Calculations on Cr₂TiSe₄ (space group C2/m, no. 12) with DFT (r2SCAN) yield a cell volume (14 atoms) of 284.5 Å³ and a volume per atom of 20.32 Å³.